Simulation summary

We ran HSE06 on NiZrO3 (space group R-3) (+1.5% biaxial strain in the (10-10) plane) and found that its softest optical mode frequency at q = 0 (negative if unstable) is 161.6 cm^-1.
We ran r²SCAN+rVV10 on Sn₂TiS₂Se₄ (space group P3̄m1, #164) and found that its softest optical mode frequency at q = 0 (negative if unstable) is -52.61 cm^-1.
We ran GGA-PBEsol on Ba₅In (space group P4/mmm, #123) (under biaxial strain of +2.4% in the (100) plane) and found that its softest optical mode frequency at q = 0 (negative if unstable) is 22.50 cm^-1.
When ScTiIrGa (space group P4mm, #99) is calculated with HSE06, the softest optical mode frequency at q = 0 (negative if unstable) is 98.14 cm^-1.
We ran r²SCAN on CaTiTeO₆ (space group P312, #149) and found that its softest optical mode frequency at q = 0 (negative if unstable) is 113.8 cm^-1, its average high-frequency dielectric constant is 3.913, its directionally averaged long-wavelength refractive index is 1.978 and its n_e − n_o is -0.330.
When LiSn₂I₅ (space group C2, #5) is calculated with SevenNet-0 (machine-learned potential), the softest optical mode frequency at q = 0 (negative if unstable) is -42.14 cm^-1.
When InAu₂ZnAl (space group P3m1, #156) is calculated with SevenNet-0 (machine-learned potential), the softest optical mode frequency at q = 0 (negative if unstable) is 32.65 cm^-1.
When MnCoZn₄ (space group P4/mmm, #123) (under uniaxial strain of -1% in the [100] direction) is calculated with PET-OMat-S (machine-learned potential), the softest optical mode frequency at q = 0 (negative if unstable) is 71.30 cm^-1.
When Ta2Mo3VC3 (space group P3m1) is calculated with GGA-PBEsol, the softest optical mode frequency at q = 0 (negative if unstable) is 62.62 cm^-1, the phonon-limited in-plane resistivity ρ_ab at 300 K is 24.21 μΩ cm, the phonon-limited resistivity along the c axis at 300 K is 29.88 μΩ cm, the electron-phonon mass enhancement parameter λ is 0.388 and the electronic mean free path at T = 300 K is 5.315 nm.
When Mg₂Si₂PSb₃ (space group C2, #5) is calculated with MACE-MPA-0 (machine-learned potential), the softest optical mode frequency at q = 0 (negative if unstable) is 61.35 cm^-1.
We ran PET-OMAD-S (machine-learned potential) on Cs2ZrCl6 (space group P-3m1) (+1% uniaxial strain along [1-100]) and found that its softest optical mode frequency at q = 0 (negative if unstable) is 41.44 cm^-1.
We ran GGA-PBEsol on Sr₂HfS₄ (space group I4/mmm, #139) and found that its softest optical mode frequency at q = 0 (negative if unstable) is -62.74 cm^-1.
When InGaN2 (space group P3m1) (-1% uniaxial strain along [0001]) is calculated with GFN1-xTB (tight binding), the softest optical mode frequency at q = 0 (negative if unstable) is 77.84 cm^-1.
We ran HSE06 on MgZr₃O (space group Pm3̄m, #221) and found that its softest optical mode frequency at q = 0 (negative if unstable) is -160.2 cm^-1.
When Hf₂PtS₆ (space group P3̄m1, #164) (uniaxial [112̄0] strain of +2%, laterally clamped) is calculated with rVV10, the softest optical mode frequency at q = 0 (negative if unstable) is 20.26 cm^-1.
When LaPtGe₂Sn (space group I4mm, #107) is calculated with r²SCAN, the softest optical mode frequency at q = 0 (negative if unstable) is 60.23 cm^-1.
We ran GGA-PBEsol on chalcopyrite magnesium germanium phosphide and found that its softest optical mode frequency at q = 0 (negative if unstable) is 99.19 cm^-1.
We ran GGA-PBEsol on In₂O₂Te (space group I4/mmm, #139) and found that its softest optical mode frequency at q = 0 (negative if unstable) is -37.25 cm^-1.
We ran LDA on L10 CoPt (space group P4/mmm) and found that its softest optical mode frequency at q = 0 (negative if unstable) is 169.5 cm^-1.
We ran HSE06+D3 on Ga₂PbBr₆ (space group R3, #146) (-4.5% biaxial strain parallel to (0001), zero out-of-plane strain) and found that its softest optical mode frequency at q = 0 (negative if unstable) is 19.48 cm^-1.
We ran GFN1-xTB (tight binding) on In₄PAs₂Sb (space group Pmm2, #25) and found that its softest optical mode frequency at q = 0 (negative if unstable) is -29.44 cm^-1.
When ZnHg₃S₂Te₂ (space group R3m, #160) is calculated with vdW-DF2, the softest optical mode frequency at q = 0 (negative if unstable) is 16.02 cm^-1.
When Sc₃GeSe₂ (space group Immm, #71) (under uniaxial strain of -1.5% in the [100] direction) is calculated with HSE06, the softest optical mode frequency at q = 0 (negative if unstable) is 108.2 cm^-1.
We ran PET-OMat-S (machine-learned potential) on PtPd₂Au (space group P4/mmm, #123) and found that its softest optical mode frequency at q = 0 (negative if unstable) is 67.17 cm^-1.
When LiScAuTl (space group F4̄3m, #216) is calculated with PET-OMat-S (machine-learned potential), the softest optical mode frequency at q = 0 (negative if unstable) is 109.5 cm^-1, the orientation-averaged phonon thermal conductivity at 300 K is 2.536 W/m·K and the isotopically pure lattice thermal conductivity κ_pure at 300 K, averaged over x, y and z is 2.545 W/m·K.
We ran HSE06 on CsK4CuO2S (space group P4/mmm) and found that its softest optical mode frequency at q = 0 (negative if unstable) is 44.99 cm^-1.
When Pb2Si3 (space group C2/m) is calculated with GGA-PBEsol (remark: metallic, and in good metals electrons carry most of the heat; the lattice part leaves out scattering by electrons, so may be too high), the softest optical mode frequency at q = 0 (negative if unstable) is 35.89 cm^-1, the orientation-averaged phonon thermal conductivity at 300 K is 4.876 W/m·K and the isotopically pure lattice thermal conductivity κ_pure at 300 K, averaged over x, y and z is 4.913 W/m·K.
When cobalt monophosphide (space group I4₁md, #109) is calculated with r²SCAN, the softest optical mode frequency at q = 0 (negative if unstable) is 111.1 cm^-1.
When SrMgAsBr (space group P4/nmm, #129) is calculated with optB88-vdW, the softest optical mode frequency at q = 0 (negative if unstable) is 43.44 cm^-1.
When Rh₂CdHg₃ (space group Cmmm, #65) is calculated with GGA-PBEsol, the softest optical mode frequency at q = 0 (negative if unstable) is 67.40 cm^-1.
We ran HSE06 on Ag2In2SeS3 (space group C2) and found that its softest optical mode frequency at q = 0 (negative if unstable) is 34.86 cm^-1.
We ran AM05 on LiPd₂Si (space group Fm3̄m, #225) and found that its softest optical mode frequency at q = 0 (negative if unstable) is 148.8 cm^-1.